Computed values

We ran PBEsol on rhombohedral NiAlF<sub>6</sub> (#148) (remark: doubtful) and found that its unit cell volume (hexagonal axes, Z = 3) is 256.4 Å³.
We ran PBEsol on CsCl-type RuTi and found that its unit cell volume (2 atoms) is 28.22 Å³.
When tetragonal MoPt (#123) is calculated with PET-OMat-S (machine-learned potential), the unit cell volume (2 atoms) is 30.73 Å³ and the volume per atom is 15.37 Å³.
We ran r2SCAN on SrTeF6 (P21/c) and found that its unit cell volume is 528.6 Å³ and its number of formula units Z is 4.
When tetragonal Ni<sub>2</sub>PtIn (#139) is calculated with r2SCAN, the unit cell volume (8 atoms) is 111.0 Å³ and the volume per atom is 13.87 Å³.
When rhombohedral Mn<sub>6</sub>P<sub>2</sub>Se<sub>3</sub> (#160) is calculated with r²SCAN+rVV10, the unit cell volume (hexagonal axes, Z = 3) is 592.7 Å³.
We ran MACE-MPA-0 (machine-learned potential) on cubic ZrCoNiZn (#216) and found that its unit cell volume is 225.5 Å³, its number of atoms in the cell is 16 and its volume per atom is 14.10 Å³.
When orthorhombic Zn<sub>3</sub>SiO<sub>4</sub>(O<sub>2</sub>) (#20) is calculated with r2SCAN, the unit cell volume (Z = 4) is 494.4 Å³.
We ran r2SCAN on rhombohedral CaGe<sub>2</sub>As<sub>2</sub> (#166) and found that its unit cell volume (hexagonal axes) is 338.1 Å³, its number of atoms in the cell is 15 and its volume per atom is 22.54 Å³.
When orthorhombic YAuSnS<sub>3</sub> (#63) is calculated with PBEsol, the unit cell volume (Z = 4) is 561.6 Å³.
We ran PET-OMat-S (machine-learned potential) on orthorhombic NbCo<sub>2</sub>Ni<sub>2</sub>Ag (#44) and found that its unit cell volume is 153.5 Å³ and its number of formula units Z is 2.
When MgZrAuIn (Pmmm) is calculated with r2SCAN, the unit cell volume (4 atoms) is 80.40 Å³.
When MgMnSi2O6 (C2/c) is calculated with r²SCAN+U, the unit cell volume (Z = 4) is 457.6 Å³.
We ran r2SCAN on rhombohedral Rh<sub>3</sub>ZnIn<sub>3</sub> (#166) and found that its unit cell volume (hexagonal axes) is 368.8 Å³ and its number of atoms in the cell is 21.
We ran rev-vdW-DF2 on monoclinic Pb<sub>6</sub>SeS<sub>2</sub>Br<sub>6</sub> (#12) (remark: doubtful: it relaxed to a cell whose proportions differ from the given one's by over 8%) and found that its unit cell volume (30 atoms) is 960.5 Å³.
When monoclinic CdHg<sub>4</sub>ZnSe<sub>3</sub>Te<sub>3</sub> (#8) is calculated with PBEsol, the unit cell volume (Z = 2) is 731.7 Å³ and the volume per atom is 30.49 Å³.
When tetragonal GeWTe<sub>8</sub> (#89) is calculated with PET-MAD-S 1.6 (machine-learned potential), the unit cell volume (10 atoms) is 325.4 Å³.
When tetragonal ScTaN<sub>2</sub>O (#99) is calculated with BEEF-vdW, the unit cell volume is 72.24 Å³ and the number of formula units Z is 1.
We ran r²SCAN+rVV10 on rhombohedral SnBi<sub>2</sub>Se (#166) and found that its unit cell volume (hexagonal axes) is 352.4 Å³, its number of formula units Z is 3 and its volume per atom is 29.37 Å³.
We ran r2SCAN on monoclinic Na<sub>4</sub>ScIn<sub>3</sub>Si<sub>8</sub>O<sub>24</sub> (#5) and found that its unit cell volume (80 atoms) is 927.2 Å³.
We ran HSE06 on orthorhombic MgHg<sub>2</sub>Te<sub>3</sub> (#44) and found that its unit cell volume is 417.6 Å³ and its number of formula units Z is 2.
We ran PET-OMat-S (machine-learned potential) on monoclinic Zr<sub>4</sub>Ni<sub>4</sub>Si<sub>3</sub>Ge (#6) and found that its unit cell volume is 182.2 Å³ and its number of formula units Z is 1.
When monoclinic Ba<sub>2</sub>WO<sub>2</sub>N<sub>2</sub> (#12) is calculated with r2SCAN, the unit cell volume (Z = 4) is 526.4 Å³.
We ran r²SCAN+rVV10 on NaTaO3 (R-3c) and found that its unit cell volume (hexagonal axes) is 351.3 Å³, its number of atoms in the cell is 30 and its volume per atom is 11.71 Å³.